Simulation summary

Crystal & Symmetry & Method & Remark & Result \\
\hline
Ta3Sc6C6S2Cl & P-3m1, no. 164 & r²SCAN & - & Wulff-shape surface energy Σγ_hkl A_hkl/ΣA_hkl 0.94 J m⁻²; Wulff area fraction of the main facet family 63 %; flatness of the minimum-surface-energy crystal shape 3.18; equilibrium crystal shape (ECS) elongation 1; ECS sphericity 0.71; ΔEf (5 nm particle) -1.142 eV/atom \\
WYN2 & C2/m, no. 12 & r²SCAN & - & Wulff-shape surface energy Σγ_hkl A_hkl/ΣA_hkl 1.18 J m⁻²; Wulff area fraction of the main facet family 65 %; flatness of the minimum-surface-energy crystal shape 1.068; equilibrium crystal shape (ECS) elongation 1; ECS sphericity 0.81; ΔEf (5 nm particle) -0.914 eV/atom \\
cinnabar mercury telluride & - & r²SCAN+rVV10 & - & Wulff-shape surface energy Σγ_hkl A_hkl/ΣA_hkl 0.31 J m⁻²; Wulff area fraction of the main facet family 40 %; flatness of the minimum-surface-energy crystal shape 1; equilibrium crystal shape (ECS) elongation 1.2; ECS sphericity 0.94; ΔEf (5 nm particle) -0.075 eV/atom \\
GaZrNbO6 & P321 & r²SCAN & with most of the surface rearranged & Wulff-shape surface energy Σγ_hkl A_hkl/ΣA_hkl 1.27 J m⁻²; flatness of the minimum-surface-energy crystal shape 1; ECS sphericity 0.95; ΔEf (5 nm particle) -2.798 eV/atom \\
SnMn4Se8 & F-43m, no. 216 & r²SCAN & - & Wulff-shape surface energy Σγ_hkl A_hkl/ΣA_hkl 0.21 J m⁻²; Wulff area fraction of the main facet family 97 %; flatness of the minimum-surface-energy crystal shape 1; equilibrium crystal shape (ECS) elongation 1; ECS sphericity 0.82; ΔEf (5 nm particle) -0.604 eV/atom \\